compound	space group	theory	result
gamma-molybdenum monocarbide	P-6m2	OFR2	volume of the conventional unit cell (2 atoms) 20.64 Å³
orthorhombic Mn2CoGa	Imm2	r²SCAN	volume of the conventional unit cell (8 atoms) 104.8 Å³